Calculated properties

With DFT-r2SCAN, we obtain for wurtz-stannite Cu₂MgSiS₄ (at 300 K) a phonon thermal conductivity (κ_ph) of 4.7 W/m·K, a lattice thermal conductivity without isotope scattering of 4.8 W/m·K, a polycrystalline lattice thermal conductivity (100 nm grain size) of 2.2 W/m·K, a lattice contribution to the thermal diffusivity of 2.5 mm²/s, an isochoric volumetric heat capacity of 1.93 MJ/(m³ K) and a heat-capacity-weighted mean anharmonic linewidth relative to frequency (%) of 2.7.
With DFT-r2SCAN, we obtain for BaZrGe₂O₇ in C2 a ΔE_f of -2.62 eV per atom.
With r2SCAN+rVV10, we obtain for niobium oxide diiodide in C2 an energy above hull (E_hull) of 0.0 meV/atom, an E_coh of 4.60 eV per atom, a calculated density of 5.55 g/cm³ and a formation energy E_f calculated with spin–orbit coupling (SOC) of -1.456 eV per atom.
With r2SCAN+rVV10, we obtain for Rb₂CrU₂Se₆ in C2/m a magnetic moment per atom of 0.73 μB per atom.
With r2SCAN+rVV10 with HSE06 band edges, we obtain for a vacancy on the Zn sublattice (V_Zn) in HgZn₃Te₄ in Pmn2₁ (site 2a at 0 0.83 0.5, in the growth that favours it most) a defect formation energy ΔH_D,q (q = +2, E_F = E_V) of 1.96 eV, a defect formation energy ΔH_D,q (q = +1, E_F = E_V) of 1.46 eV, a defect formation energy ΔH_D,q (q = 0, E_F = E_V) of 1.20 eV, a defect formation energy ΔH_D,q (q = -1, E_F = E_V) of 1.70 eV and a defect formation energy ΔH_D,q (q = -2, E_F = E_V) of 1.99 eV.
With r2SCAN+U, we obtain for MgNiSiO₄ olivine (at 600 K) a lattice thermal conductivity (κ_l) along [100] of 3.9 W/m·K, a lattice thermal conductivity κ_l in the b direction of 5.4 W/m·K and a κ_L,c of 6.2 W/m·K.
Calculations on carbon in Fd3̄m with DFT-PBEsol yield a frequency of the highest optical mode at Γ in the computed cell of 1306 cm^-1.
With r2SCAN+rVV10, we obtain for amorphous BSiON (22.2 at.% B, 19.7 at.% Si, 29.1 at.% O and 29.1 at.% N) (remark: a learned potential made the glass) an average Born effective charge of B of 2.10 e, an average Born effective charge of N of -2.05 e, an average Born effective charge of O of -1.77 e and an average Born effective charge of Si of 3.28 e.
Calculations on Sr2ZnSiS5 in P21 with DFT-r2SCAN yield a mean atomic volume of 24.2 A^3/atom.
Calculations on Sc₂NpPuO₈ in Cmmm with r2SCAN+U yield a minimum Np–O interatomic distance of 2.03 Å, a minimum Sc–O interatomic distance of 2.10 Å and a minimum Pu–O interatomic distance of 2.14 Å.
With DFT-HSE06, we obtain for Zn₂OS in I4̄2d a computed direct band gap of 2.56 eV and a computed E_g (with SOC) of 2.56 eV. When ZnO0.5S0.5 (alloy) is measured, the band gap is 2.6 eV (films by pulsed laser deposition and ALD).
Calculations on F in Cu at 600 K with DFT-r2SCAN yield a lowest site segregation energy ΔE_seg of -1.23 eV and a solute misfit volume of 0.606 Å3.
With r2SCAN+U, we obtain for CrTi3Sb2(PO4)6 in P1 a band gap pressure coefficient of -20.0 meV/GPa, a computed band gap volume deformation potential of 0.96 eV, a computed slope of the minimum direct gap vs. ln(V/V_0) of 0.70 eV, a d ln μ/d ln V of the magnetic moment μ of 0.07 and a modulus of hydrostatic compression of 47.9 GPa.
Calculations on Sr₂Y₂Si₂O in I4/mmm with DFT-r2SCAN yield a plasma frequency of 0.80 eV, an rms electron group velocity at E_F of 2.75 ×10⁵ m/s, a figure of merit ρ_0λ of 246 ×10⁻¹⁶ Ω m², a minimum plasma frequency of 0.50 eV, a largest principal plasma frequency of 0.92 eV and a best-axis ρλ of 206 ×10⁻¹⁶ Ω m².
With DFT-r2SCAN, we obtain for MoGa in P4/nmm a reflectance at 450 nm of 56 %, a reflectance at 550 nm of 51 %, a reflectance at 633 nm of 52 % and a reflectance at 650 nm of 52 %.
With DFT-r2SCAN, we obtain for TiMn3 in Fm-3m a calculated density of 6.13 g/cm³, an E_coh of 3.62 eV per atom and an electronic DOS g(E_F) of 0.58 per eV per atom.